Computed values

[PBEsol] monoclinic Ta2WC3 [C2/m]: cell volume = 256.7 Å³, number of atoms in the cell = 24
[PBEsol] HgCu2SbSe4 [I-42m]: cell volume (Z = 2) = 397.2 Å³, volume per atom = 24.82 Å³